Formula, Space group, Method, Result
TiRuAl, "Cmcm, no. 63", hybrid DFT (HSE06), unit cell volume 180.2 Å³; number of atoms in the cell 12; volume per atom 15.02 Å³
ordered Li3PTe1.5Se2.5, "P1, no. 1", DFT (r2SCAN), unit cell volume (16 atoms) 410.4 Å³
BaSrPtI, "P2_1/m, no. 11", DFT (r2SCAN), unit cell volume 283.3 Å³; number of formula units Z 2
rock-salt LuS, Fm-3m, DFT (r2SCAN), unit cell volume 154.0 Å³; number of atoms in the cell 8
CsSc2S3, P-3m1, DFT (LDA), unit-cell volume (Z = 1) 127.3 Å³
MgSi2B12, "Pbcm, no. 57", DFT (r2SCAN), unit cell volume 565.2 Å³; number of formula units Z 4
magnesium dititanate, "Cmc2_1, no. 36", DFT (PBE), cell volume 372.8 Å³; number of formula units Z 4
MgPSe3, R-3, rVV10, "volume of the conventional unit cell (hexagonal axes, 30 atoms) 732.6 Å³; volume per atom 24.42 Å³"